Hg1 Mg1 Te2 (Pmn21) / HSE06 hybrid DFT / energy relative to the I-42d order -2.080 meV/atom